DFT results

Q: What does DFT-PBEsol give for ScCu$_2$Zn (space group Fm$\bar{3}$m)?
A: The cell volume (Z = 4) is 226.0 Å³.

Q: What does DFT (r2SCAN) give for Sr$_4$Ca$_{11}$VO$_{16}$ (space group I4/mmm)?
A: The cell volume (64 atoms) is 924.2 Å³.

Task: estimate the hybrid DFT (HSE06) result for As$_2$O$_5$ (space group Pnma).
Answer: volume of the conventional unit cell (28 atoms) 322.3 Å³

Task: estimate the PET-OMat-S (machine-learned potential) result for Al$_3$V$_2$As$_3$ (space group R32).
Answer: volume of the conventional unit cell (hexagonal axes) 381.5 Å³, number of formula units Z 3 and volume per atom 15.89 Å³

Q: What does DFT (r2SCAN) give for Y2MoO6 (space group C2/c)?
A: The volume of the conventional unit cell (Z = 8) is 918.0 Å³ and the volume per atom is 12.75 Å³.

Q: What does DFT (r2SCAN) give for Na$_3$PaNp$_2$S$_6$ (space group C2/m)?
A: The unit cell volume is 569.0 Å³ and the number of formula units Z is 2.

Q: What does PET-OMat-S (machine-learned potential) give for MnTe (space group P4$_2$/mnm) (remark: not the ground state)?
A: The conventional cell volume is 270.6 Å³ and the number of atoms in the cell is 8.

Task: estimate the DFT (r2SCAN) result for EuTm2O4 (space group Pnma).
Answer: unit cell volume (28 atoms) 387.0 Å³

Task: estimate the DFT (r2SCAN) result for Cu3Si (space group Pm-3n).
Answer: conventional cell volume 94.32 Å³ and number of atoms in the cell 8

Task: estimate the DFT (r2SCAN) result for ScHf3Co8 (space group R3m).
Answer: unit cell volume (hexagonal axes, Z = 3) 489.6 Å³ and volume per atom 13.60 Å³

Task: estimate the DFT-PBE result for CsLaMoO5 (space group P4/nmm).
Answer: conventional cell volume (16 atoms) 311.8 Å³

Task: estimate the AM05 result for MgAuF$_5$ (space group P$\bar{1}$).
Answer: unit cell volume 95.07 Å³ and number of formula units Z 1